crystal, symmetry, functional, result
AcTaON2, P1, DFT (r2SCAN), ΔE_hull 0.0 meV/atom; crystal binding energy relative to isolated atoms 7.02 eV/atom; density ρ 10.79 g/cm³; formation energy with SOC -2.230 eV/atom
rhombohedral LaTiO₃, "R-3c, rhombohedral", r2SCAN+U, me* (∥ ab) 1.6 m_0; electron m* (∥ c) 1.6 m_0